First-principles data

Al4RhNiPt2Ir4 (space group I4mm, tetragonal); DFT (LDA); unit-cell volume: 320.1 Å³; number of atoms in the cell: 24
CuRh2 (space group I4/mmm, tetragonal); DFT (PBEsol); unit-cell volume: 77.60 Å³; number of atoms in the cell: 6
Ti2CS2 (space group I4/mmm, tetragonal); r2SCAN+rVV10; unit-cell volume (Z = 2): 177.1 Å³
Mn (space group R-3m); hybrid DFT (HSE06); unit-cell volume (hexagonal axes, 9 atoms): 92.09 Å³
Cu4Te (space group P-3, trigonal); DFT (r2SCAN); unit-cell volume: 169.9 Å³; number of atoms in the cell: 10
Si7C6Ge (space group R3m, rhombohedral); GFN1-xTB (tight binding); unit-cell volume (hexagonal axes): 547.8 Å³; number of atoms in the cell: 42
TaHfSc2CN3 (space group P4mm, tetragonal); DFT (r2SCAN); unit-cell volume (Z = 1): 90.48 Å³
Co2Gd2B3C (space group P1, triclinic); MACE-MPA-0 (machine-learned potential); unit-cell volume (8 atoms): 105.0 Å³
BaNb2O6 (space group Pbam); r2SCANh; unit-cell volume: 248.4 Å³; number of formula units Z: 2; volume per atom: 13.80 Å³
W3VNb4 (space group Cmmm, orthorhombic); HISS; unit-cell volume (16 atoms): 260.7 Å³; volume per atom: 16.29 Å³
NpPO4 (space group P2_1/c, monoclinic); r2SCAN+U; unit-cell volume: 301.7 Å³; number of atoms in the cell: 24; volume per atom: 12.57 Å³
Zn2Cd3Se3STe (space group Cm, monoclinic); Stillinger-Weber (force field); unit-cell volume: 522.2 Å³; number of formula units Z: 2
Ni2Ir2Ge3Si (space group Pm, monoclinic); DFT (PBEsol); unit-cell volume: 113.4 Å³; number of atoms in the cell: 8
In3Ir3ZrHf2Mg3 (space group Imm2, orthorhombic); hybrid DFT (HSE06); unit-cell volume (Z = 2): 424.4 Å³
SrY2Pd3 (space group P4/mmm); DFT (r2SCAN); unit-cell volume: 137.0 Å³; number of formula units Z: 1
scheelite WSrO4 (space group I4_1/a, tetragonal); vdW-DF-cx; unit-cell volume (Z = 4): 349.0 Å³
InTa4C2P (space group P-6m2, hexagonal); MS-B86bl; unit-cell volume: 116.0 Å³; number of formula units Z: 1; volume per atom: 14.50 Å³
MoWB (space group P4/mbm); DFT (PBEsol); unit-cell volume: 144.4 Å³; number of atoms in the cell: 12; volume per atom: 12.04 Å³
MnPdF5 (space group P-1); DFT (r2SCAN); unit-cell volume (14 atoms): 190.1 Å³; volume per atom: 13.58 Å³
WTiO5 (space group I4mm, tetragonal); revPBE; unit-cell volume (Z = 2): 251.9 Å³
VAlO4 (space group F-43m, cubic); DFT (PBEsol); unit-cell volume (Z = 4): 508.9 Å³
Ba3SiO3(PO4)(OH) (space group C2); DFT (r2SCAN); unit-cell volume: 793.0 Å³; number of atoms in the cell: 56
Cr6ScGe6 (space group P6/mmm, hexagonal); DFT (PBE); unit-cell volume (13 atoms): 183.2 Å³
VMnKF6 (space group Imma, orthorhombic); PBE+U; unit-cell volume (36 atoms): 613.4 Å³; volume per atom: 17.04 Å³
TiAg2Cs2Te4 (space group C222, orthorhombic); r2SCAN+rVV10; unit-cell volume (18 atoms): 632.9 Å³
LiAu(IO3)4 (space group C2); DFT (r2SCAN); unit-cell volume (36 atoms): 573.1 Å³
TaAlW2Mo2 (space group I4/mmm); PET-OMat-S (machine-learned potential); unit-cell volume: 387.3 Å³; number of atoms in the cell: 24
CaNa2SiSe4 (space group I-42m, tetragonal); DFT (PBEsol); unit-cell volume: 373.0 Å³; number of atoms in the cell: 16
MnScO5As (space group C2/c, monoclinic); r2SCAN+U; unit-cell volume: 419.2 Å³; number of formula units Z: 4
YLa2O3 (space group P-3m1, trigonal); DFT (r2SCAN); unit-cell volume: 95.64 Å³; number of atoms in the cell: 6; volume per atom: 15.94 Å³
BiSn4S7 (space group Cm); r2SCAN+rVV10; unit-cell volume (24 atoms): 582.5 Å³
Cr6YGe6 (space group P6/mmm, hexagonal); DFT (PBE); unit-cell volume (Z = 1): 187.8 Å³